Simulation summary

| formula | symmetry | functional | result |
|---|---|---|---|
| CuGe2AsTe | P21/c | r2SCAN+rVV10 | unit cell volume (20 atoms) 478.4 Å³ |
| SrCu2O2 | I41/amd | DFT-PBE | volume of the unit cell (Z = 4) 302.8 Å³ |